Computed values

rhombohedral GeAs2Se4 [No. 166], substitutional vanadium impurity at the As site by r2SCAN+rVV10, against HSE06's band edges → donor transition level below the conduction band minimum 0.77 eV, acceptor ionization energy 0.33 eV
PdSe2 [C2/c], interstitial H by r2SCAN, against HSE06's band edges → donor transition level below the conduction band minimum 0.05 eV, min(ET − EV, EC − ET) for the deepest defect level 0.05 eV, acceptor ionization energy 0.66 eV
monoclinic Zn2Be8PoTe9 [No. 6], H in an interstitial position by r2SCAN+rVV10, against HSE06's band edges → donor transition level below the conduction band minimum 1.71 eV, acceptor ionization energy 0.25 eV, min(ET − EV, EC − ET) for the deepest defect level 0.25 eV, formation energy of H_i⁺ at the VBM 1.77 eV
tetragonal AgCu2SbSe4 [No. 121], N in an interstitial position by r2SCAN, against HSE06's band edges → donor transition level below the conduction band minimum 0.19 eV, min(ET − EV, EC − ET) for the deepest defect level 0.09 eV